[r²SCAN+rVV10] PrPtSb (P6₃mc) (remark: 4f moments left out): magnetic moment = 0.00 μB/formula unit